{"compound": "Ca5YS6", "space_group": "C2/m", "method": "DFT-r2SCAN", "Bader volume averaged over Ca sites [Å3]": 13.3, "Bader volume averaged over Y sites [Å3]": 15.1, "Bader volume averaged over S sites [Å3]": 31.6}